Computed values

## Ni2Pt (100) surface (C2/m, no. 12), terminated by NiPt over 2 Ni
r²SCAN results
specific surface energy: 2.17 J/m²

## tetragonal scheelite bismuth vanadate, vanadium vacancy
r2SCAN with HSE06 band edges results
(-/5-) defect level above the top of the valence band: 1.47 eV
(-/5-) defect level below the bottom of the conduction band: 1.81 eV